| formula | space group | theory | result |
|---|---|---|---|
| SiC$_{6}$N$_{4}$H$_{8}$F$_{6}$ | Cmmm | r2SCAN+rVV10 | cell volume 451.0 Å³; number of atoms in the cell 50 |
| CeCoOs | Imma | r²SCAN | unit cell volume 202.8 Å³; number of atoms in the cell 12; volume per atom 16.90 Å³ |